Compound  Space group  Theory  Result
C₁₄H₃₄B₁₈CoOS₄  P1  r2SCAN+rVV10 shifted to the HSE06 gap  refractive index at 589 nm for light polarized at 44° to b 1.77; refractive index n at 32° from [100] (λ = 589 nm) 1.96; n (λ = 589 nm, E at 17° to c) 2.29
C₆H₈GdNO₉S  P1̄  r2SCAN+rVV10 shifted to the HSE06 gap  refractive index at 589 nm for light polarized at 21° to b 1.54; refractive index at 589 nm for light polarized almost perpendicular to the bc plane 1.79; n (λ = 589 nm, E at 24° to c) 1.83
La2O2(O2)  Immm  r2SCAN shifted to the HSE06 gap  refractive index n along [100] at λ = 589 nm 1.96; index of refraction for b-polarized light (589 nm) 1.95; refractive index n_c at 589 nm 1.92
C₁₃H₂₁Cl₂FN₂Pd  P1̄  r2SCAN+rVV10 shifted to the HSE06 gap  refractive index at 589 nm for light polarized at 45° to b 1.62; refractive index n at 39° from [100] (λ = 589 nm) 1.82; n (λ = 589 nm, E at 42° to c) 1.84
Cu₂SnCl₆  R3̄  r2SCAN+rVV10 shifted to the HSE06 gap  n_o(589 nm) 2.66; refractive index n_c at 589 nm 2.05
Ca₂AlO₃Br  P4/nmm  r2SCAN+rVV10 shifted to the HSE06 gap  n_o(589 nm) 1.85; refractive index n_c at 589 nm 1.87
Ba₂Y₂O₅  P4/mmm  r2SCAN shifted to the HSE06 gap  n_o(589 nm) 1.95; refractive index n_c at 589 nm 2.00
Fr₃PdF₅  P4/mbm  r2SCAN shifted to the HSE06 gap  n_o(589 nm) 1.61; refractive index n_c at 589 nm 1.63
RbLiCo₂Br₈  P1̄  r2SCAN+U+rVV10 shifted to the HSE06 gap  refractive index at 589 nm for light polarized at 41° to b 2.42; n (λ = 589 nm, E at 52° to c) 2.74; refractive index n at 57° from [100] (λ = 589 nm) 2.93
CaMg₂Br₆  C2/m  r2SCAN+rVV10 shifted to the HSE06 gap  refractive index n at 37° from [100] (λ = 589 nm) 1.83; index of refraction for b-polarized light (589 nm) 1.86; n (λ = 589 nm, E at 48° to c) 1.86
RbNaAuAs  P2₁/m  r2SCAN+rVV10 shifted to the HSE06 gap  index of refraction for b-polarized light (589 nm) 3.33; n (λ = 589 nm, E at 36° to c) 2.73; refractive index n at 52° from [100] (λ = 589 nm) 3.70
CsSnSb  P6₃mc  r2SCAN+rVV10 shifted to the HSE06 gap  n_o(589 nm) 4.14; refractive index n_c at 589 nm 3.10